DFT results

When double perovskite Sr2ZnWO6 (space group P2_1/c, no. 14) is calculated with r²SCAN, the C11 is 245 GPa, the C12 is 93.2 GPa, the C13 is 131 GPa, the C22 is 235 GPa, the C23 is 109 GPa and the C33 is 211 GPa.
When monoclinic InAs3O9 (space group Cc, no. 9) is calculated with r²SCAN, the C46 is 0.3 GPa.
When tetragonal Sc4TiN4 (space group I4/m, no. 87) is calculated with r²SCAN, the C11 is 343 GPa, the C12 is 85.1 GPa, the C13 is 101 GPa, the C33 is 339 GPa, the C44 is 119 GPa and the C66 is 140 GPa.
When La2MnScSe6 (space group P21/c) is calculated with r²SCAN+rVV10, the C44 is 40.5 GPa, the C55 is 25.9 GPa, the C66 is 30.7 GPa, the C15 is 3.2 GPa, the C25 is 0.9 GPa and the C35 is -0.7 GPa.